Simulation summary

When strontium bismuth antimonide (Sr8BiSb5) (I-4, #82) is calculated with r2SCAN+rVV10, the stiffness coefficient c16 is -1.8 GPa. When C7H3N2NaO6 (P3_121, #152) is calculated with r2SCAN+rVV10, the stiffness coefficient c11 is 51.5 GPa, the stiffness coefficient c12 is 19.0 GPa, the stiffness coefficient c13 is 13.7 GPa, the stiffness coefficient c33 is 31.9 GPa, the stiffness coefficient c44 is 12.9 GPa and the stiffness coefficient c14 is -5.1 GPa. We ran r²SCAN on the V-Pd compound VPd2 (Immm, #71) and found that its stiffness coefficient c44 is 111 GPa, its stiffness coefficient c55 is 44.8 GPa and its stiffness coefficient c66 is 113 GPa. When CaSc2HfS6 (R3) is calculated with r²SCAN, the stiffness coefficient c11 is 124 GPa, the stiffness coefficient c12 is 64.1 GPa, the stiffness coefficient c13 is 55.0 GPa, the stiffness coefficient c33 is 118 GPa, the stiffness coefficient c44 is 38.7 GPa and the stiffness coefficient c14 is -3.5 GPa. When LiB2N2H11 (P2_1/c, #14) is calculated with r2SCAN+rVV10, the stiffness coefficient c44 is 5.8 GPa, the stiffness coefficient c55 is 8.0 GPa, the stiffness coefficient c66 is 5.7 GPa, the stiffness coefficient c15 is -1.6 GPa, the stiffness coefficient c25 is -1.4 GPa and the stiffness coefficient c35 is -4.0 GPa. We ran r2SCAN+rVV10 on C12H12N4O3 (P-1, #2) and found that its stiffness coefficient c45 is -6.0 GPa, its stiffness coefficient c46 is 6.6 GPa and its stiffness coefficient c56 is -4.9 GPa. When thulium iron silicide (Tm3FeSi3) (C2/m, #12) is calculated with r²SCAN, the stiffness coefficient c11 is 196 GPa, the stiffness coefficient c12 is 58.3 GPa, the stiffness coefficient c13 is 36.1 GPa, the stiffness coefficient c22 is 188 GPa, the stiffness coefficient c23 is 61.2 GPa and the stiffness coefficient c33 is 205 GPa. When the Ba-Au-Bi compound BaAu10Bi (Pmmm, #47) is calculated with r²SCAN, the stiffness coefficient c11 is 171 GPa, the stiffness coefficient c12 is 92.0 GPa, the stiffness coefficient c13 is 86.6 GPa, the stiffness coefficient c22 is 140 GPa, the stiffness coefficient c23 is 82.2 GPa and the stiffness coefficient c33 is 131 GPa. We ran r²SCAN on Na3MgHP2O8 (P-1, #2) and found that its stiffness coefficient c45 is 4.3 GPa, its stiffness coefficient c46 is 4.2 GPa and its stiffness coefficient c56 is 6.8 GPa. When Sr2AlSiP (P2_1/m, #11) is calculated with r2SCAN+rVV10, the stiffness coefficient c46 is -1.1 GPa. When the Rh-Ir compound Rh7Ir (Fm-3m, #225) is calculated with r²SCAN, the stiffness coefficient c11 is 468 GPa, the stiffness coefficient c12 is 209 GPa and the stiffness coefficient c44 is 205 GPa. When LaMgRh2Si2 (P-3m1) is calculated with r²SCAN, the stiffness coefficient c11 is 222 GPa, the stiffness coefficient c12 is 79.0 GPa, the stiffness coefficient c13 is 65.2 GPa, the stiffness coefficient c33 is 179 GPa, the stiffness coefficient c44 is 62.7 GPa and the stiffness coefficient c14 is 21.3 GPa. When NbRuPdPt (Pmmm) is calculated with r²SCAN, the stiffness coefficient c44 is 161 GPa, the stiffness coefficient c55 is 162 GPa and the stiffness coefficient c66 is 161 GPa. When C8H12CdN8O4 (P2_1/c, #14) is calculated with r2SCAN+rVV10, the stiffness coefficient c44 is 11.1 GPa, the stiffness coefficient c55 is 30.4 GPa, the stiffness coefficient c66 is 7.0 GPa, the stiffness coefficient c15 is -18.2 GPa, the stiffness coefficient c25 is -3.6 GPa and the stiffness coefficient c35 is -47.7 GPa. We ran r²SCAN on LaPt3Ge (Cmcm) and found that its stiffness coefficient c44 is 43.2 GPa, its stiffness coefficient c55 is 31.8 GPa and its stiffness coefficient c66 is 28.1 GPa. When Cu2GaSe2S (Cc, #9) is calculated with r²SCAN, the stiffness coefficient c44 is 18.1 GPa, the stiffness coefficient c55 is 24.3 GPa, the stiffness coefficient c66 is 31.9 GPa, the stiffness coefficient c15 is 10.0 GPa, the stiffness coefficient c25 is -10.0 GPa and the stiffness coefficient c35 is -1.0 GPa. When La3ZnO (Cmcm) is calculated with r2SCAN+rVV10, the stiffness coefficient c11 is 98.3 GPa, the stiffness coefficient c12 is 37.0 GPa, the stiffness coefficient c13 is 43.3 GPa, the stiffness coefficient c22 is 81.2 GPa, the stiffness coefficient c23 is 40.9 GPa and the stiffness coefficient c33 is 103 GPa. We ran r²SCAN on Ba4RhSbO8 (Cmmm, #65) and found that its stiffness coefficient c44 is 40.6 GPa, its stiffness coefficient c55 is 84.9 GPa and its stiffness coefficient c66 is 41.1 GPa. We ran r2SCAN+rVV10 on cesium erbium zinc telluride (CsErZnTe3) (Cmcm, #63) and found that its stiffness coefficient c11 is 57.5 GPa, its stiffness coefficient c12 is 13.7 GPa, its stiffness coefficient c13 is 9.1 GPa, its stiffness coefficient c22 is 29.2 GPa, its stiffness coefficient c23 is 11.0 GPa and its stiffness coefficient c33 is 71.1 GPa. We ran r2SCAN+rVV10 on rubidium barium cerium sulfide (Rb3BaCe2S6) (C2/m, #12) and found that its stiffness coefficient c46 is 8.5 GPa. We ran r2SCAN+rVV10 on bcc Bi and found that its stiffness coefficient c11 is 73.9 GPa, its stiffness coefficient c12 is 52.8 GPa and its stiffness coefficient c44 is 24.1 GPa. We ran r2SCAN+rVV10 on barium thorium selenide (Ba3ThSe7) (Imm2, #44) and found that its stiffness coefficient c11 is 80.8 GPa, its stiffness coefficient c12 is 18.6 GPa, its stiffness coefficient c13 is 36.8 GPa, its stiffness coefficient c22 is 84.3 GPa, its stiffness coefficient c23 is 23.2 GPa and its stiffness coefficient c33 is 72.9 GPa. When BaTi2As2O (P4/mmm, #123) is calculated with r²SCAN, the stiffness coefficient c11 is 171 GPa, the stiffness coefficient c12 is 92.6 GPa, the stiffness coefficient c13 is 37.6 GPa, the stiffness coefficient c33 is 98.8 GPa, the stiffness coefficient c44 is 29.0 GPa and the stiffness coefficient c66 is 74.8 GPa. We ran r2SCAN+rVV10 on C4H9N4Sb (P-1, #2) and found that its stiffness coefficient c11 is 12.7 GPa, its stiffness coefficient c12 is 8.0 GPa, its stiffness coefficient c13 is 8.9 GPa, its stiffness coefficient c22 is 19.4 GPa, its stiffness coefficient c23 is 9.0 GPa and its stiffness coefficient c33 is 15.3 GPa. We ran r²SCAN on calcium rhodium iridium nitride (Ca2RhIrN2) (Pmmm, #47) and found that its stiffness coefficient c44 is 40.2 GPa, its stiffness coefficient c55 is 37.2 GPa and its stiffness coefficient c66 is 31.4 GPa. We ran r²SCAN on Nd2Mn3Sb4S12 (P-1, #2) and found that its stiffness coefficient c11 is 82.3 GPa, its stiffness coefficient c12 is 26.5 GPa, its stiffness coefficient c13 is 24.5 GPa, its stiffness coefficient c22 is 71.0 GPa, its stiffness coefficient c23 is 29.2 GPa and its stiffness coefficient c33 is 83.5 GPa. We ran r²SCAN on ScZrNiRu (Pmmm) and found that its stiffness coefficient c11 is 255 GPa, its stiffness coefficient c12 is 108 GPa, its stiffness coefficient c13 is 102 GPa, its stiffness coefficient c22 is 247 GPa, its stiffness coefficient c23 is 111 GPa and its stiffness coefficient c33 is 228 GPa. When the Sc-Nb-Sn compound ScNbSn (P4/nmm, #129) is calculated with r²SCAN (remark: elastically unstable), the stiffness coefficient c11 is 104 GPa, the stiffness coefficient c12 is 130 GPa, the stiffness coefficient c13 is 70.9 GPa, the stiffness coefficient c33 is 187 GPa, the stiffness coefficient c44 is 41.6 GPa and the stiffness coefficient c66 is 98.7 GPa. We ran r2SCAN+rVV10 on Ba11Ta6S26 (P1) and found that its stiffness coefficient c44 is 11.1 GPa, its stiffness coefficient c55 is 11.0 GPa, its stiffness coefficient c66 is 20.3 GPa, its stiffness coefficient c14 is 1.2 GPa, its stiffness coefficient c15 is 2.2 GPa and its stiffness coefficient c16 is -1.5 GPa. We ran r²SCAN on Sc4NS2 (Cmmm, #65) and found that its stiffness coefficient c11 is 143 GPa, its stiffness coefficient c12 is 55.3 GPa, its stiffness coefficient c13 is 71.8 GPa, its stiffness coefficient c22 is 220 GPa, its stiffness coefficient c23 is 26.9 GPa and its stiffness coefficient c33 is 211 GPa. We ran r²SCAN on the La-Co-Ir compound La2CoIr (Amm2, #38) and found that its stiffness coefficient c11 is 94.6 GPa, its stiffness coefficient c12 is 52.0 GPa, its stiffness coefficient c13 is 41.4 GPa, its stiffness coefficient c22 is 98.7 GPa, its stiffness coefficient c23 is 42.9 GPa and its stiffness coefficient c33 is 67.2 GPa. When C6H3FeN2O5 (C2/c, #15) is calculated with r2SCAN+rVV10, the stiffness coefficient c11 is 47.9 GPa, the stiffness coefficient c12 is 44.8 GPa, the stiffness coefficient c13 is 37.8 GPa, the stiffness coefficient c22 is 83.3 GPa, the stiffness coefficient c23 is 15.3 GPa and the stiffness coefficient c33 is 54.8 GPa.